DFT results

DFT-r2SCAN predicts that Mg2RhPt (P4/mmm) has an imaginary dielectric function ε_2 (interband only) at 0.5 eV of 45, an imaginary dielectric function ε_2 (interband only) at 0.75 eV of 43, an imaginary dielectric function ε_2 (interband only) at 1 eV of 44, an imaginary dielectric function ε_2 (interband only) at 1.25 eV of 29, an imaginary dielectric function ε_2 (interband only) at 1.5 eV of 23 and an imaginary dielectric function ε_2 (interband only) at 2 eV of 17.
DFT-r2SCAN gives Nb₄Ge₂CN (P3̄m1) an imaginary dielectric function ε_2 (interband only) at 3 eV of 17 and an imaginary dielectric function ε_2 (interband only) at 5 eV of 10.
DFT-r2SCAN predicts that CaAg₄Si₂ (Cmmm) has an imaginary dielectric function ε_2 (interband only) at 3 eV of 7.9 and an imaginary dielectric function ε_2 (interband only) at 5 eV of 6.4.
DFT-r2SCAN predicts that Ba₂Pd₃AuGe₄ (P4̄m2) has an imaginary dielectric function ε_2 (interband only) at 3 eV of 5.4 and an imaginary dielectric function ε_2 (interband only) at 5 eV of 6.4.
DFT-r2SCAN gives FeAl₃Si₂ (I4cm) an imaginary dielectric function ε_2 (interband only) at 0.5 eV of 32, an imaginary dielectric function ε_2 (interband only) at 0.75 eV of 15, an imaginary dielectric function ε_2 (interband only) at 1 eV of 18, an imaginary dielectric function ε_2 (interband only) at 1.25 eV of 18, an imaginary dielectric function ε_2 (interband only) at 1.5 eV of 25 and an imaginary dielectric function ε_2 (interband only) at 2 eV of 33.
DFT-r2SCAN predicts that Ba₂Zn₄GaSi₃ (P4̄m2) has an imaginary dielectric function ε_2 (interband only) at 3 eV of 20 and an imaginary dielectric function ε_2 (interband only) at 5 eV of 7.2.
r²SCAN+rVV10 predicts that BaNbS₄ (C2/c) has an imaginary dielectric function ε_2 (interband only) at 3 eV of 5.7 and an imaginary dielectric function ε_2 (interband only) at 5 eV of 6.7.
DFT-r2SCAN gives Y₂Ni₃CuP₄ (P4̄m2) an imaginary dielectric function ε_2 (interband only) at 0.5 eV of 46, an imaginary dielectric function ε_2 (interband only) at 0.75 eV of 44, an imaginary dielectric function ε_2 (interband only) at 1 eV of 32, an imaginary dielectric function ε_2 (interband only) at 1.25 eV of 20, an imaginary dielectric function ε_2 (interband only) at 1.5 eV of 17 and an imaginary dielectric function ε_2 (interband only) at 2 eV of 18.